{"formula": "orthorhombic perovskite ZrBaS₃", "xc": "phonons at Γ and the response to a field (r²SCAN+rVV10)", "DC dielectric constant specified in the AMSET settings": 61.5, "ħω_po [meV]": 37}